Simulation summary

[r²SCAN] KBaAmO₄ in I4mm, No. 107 (remark: One compound that might be among its lowest competing phases, Ba17Am11O42 (structure by analogy, space group P-1, with 70 atoms in its primitive cell), went uncalculated, so the energy above the hull may be too low): energy above the ground-state hull = 0.0 meV atom⁻¹
[r2SCAN+U] Nd4Cu5O11 in C2/m: ρ = 6.72 g/cm^3, ΔE vs. competing phases = 32 meV atom⁻¹